DFT-r2SCAN predicts that NdZn2Si2 (I4/mmm) (remark: other calculations of this phase find no net moment) has a magnetic moment per formula unit of 3.49 μB.
rev-vdW-DF2 predicts that LiSi2N3 (No. 36) has a magnetic moment of 0.00 μB per formula unit.
rVV10 predicts that NiO (No. 129) has a magnetic moment of 0.32 μB/formula unit.
PBE+U gives EuInGa2 (No. 141) (remark: another spin order may be lower) a magnetic moment of 7.2 μB per formula unit.
DFT-r2SCAN gives PrAuAs2 (No. 64) (remark: 4f moments left out) a net moment of 0.00 μB/formula unit.
DFT-PBEsol predicts that TiCu2Al (No. 123) (remark: another spin order may be lower) has a magnetic moment of 0.67 μB/formula unit.
DFT-PBEsol predicts that HfZr3Co4Ni4In4 (No. 215) (remark: another spin order may be lower) has a net moment of 2.99 μB/formula unit.
r2SCAN+U predicts that Fe2O3 (No. 58) has a total spin moment of 0.00 μB/formula unit.